Calculated properties

At the SevenNet-0 (machine-learned potential) level, InCuFe2S4 [I-42m] shows a volume of the unit cell of 326.7 Å³ and a number of formula units Z of 2.
According to r²SCAN, Mo2CGe [R3m] has a conventional cell volume (hexagonal axes, 12 atoms) of 158.5 Å³.